{"formula": "magnesium yttrium gallium silicide MgY3GaSi", "sg": "I4/mmm", "xc": "LDA", "remark": "doubtful: it includes the strain energy of another functional's geometry", "ΔE_f [eV atom⁻¹]": -0.43}